PBEsol+DMFT gives HfVSb (I4/mmm) (-0.5% biaxial strain in the (110) plane) a Sommerfeld coefficient γ of 4.086 mJ/(mol K²).
r2SCAN+rVV10 gives Ni₂CuSe₃ (P2₁/m) an E_above_hull of 129 meV/atom, an atomization energy per atom of 3.87 eV/atom, a density of states at the Fermi energy of 0.66 per eV per atom, a γ_band of 9.30 mJ/(mol K²) and a volumetric mass density of 6.52 g/cm^3.
r²SCAN gives InZnSr₃ (Cmcm) an E_above_hull of 40 meV/atom, an atomization energy per atom of 2.16 eV/atom, a density of states at the Fermi energy of 0.69 per eV per atom, a γ_band of 8.10 mJ/(mol K²) and a volumetric mass density of 4.05 g/cm^3.
PBEsol+DMFT gives RuMgO₄F (C2/m) a Sommerfeld coefficient γ of 15.932 mJ/(mol K²).
r2SCAN+rVV10 predicts that Cr₂Te₂BrCl (Pmm2) has a vibrational contribution to the entropy at 50 K of 27.0 J/(mol K), a vibrational contribution to the entropy at 100 K of 79.8 J/(mol K), a vibrational contribution to the entropy at 200 K of 162.6 J/(mol K), a vibrational contribution to the entropy at 298 K of 217.2 J/(mol K), a vibrational contribution to the entropy at 600 K of 319.2 J/(mol K) and a vibrational contribution to the entropy at 1000 K of 394.8 J/(mol K).
PBEsol+DMFT gives Hg₂ZnCo₃Zr₃ (Amm2) a Sommerfeld coefficient γ of 23.958 mJ/(mol K²).
r2SCAN+rVV10 predicts that Hf₄SrSe₈ (R3̄m) has an E_above_hull of 8 meV/atom, an atomization energy per atom of 5.51 eV/atom, a density of states at the Fermi energy of 0.32 per eV per atom, a γ_band of 9.6 mJ/(mol K²), a volumetric mass density of 6.74 g/cm^3 and a formation energy per atom including spin-orbit coupling of -1.637 eV/atom.
r²SCAN gives BiAuSrBa (F4̄3m) a lowest Γ-point phonon frequency excluding acoustic modes (imaginary reported as negative) of 36.34 cm⁻¹, an average linear thermal expansion coefficient at 300 K of 23.27 ppm/°C, a Gruneisen gamma at 300 K of 2.059, a constant-pressure heat capacity at 300 K of 103.04 J/(mol K) and an entropy at 298.15 K of 225.32 J/(mol K).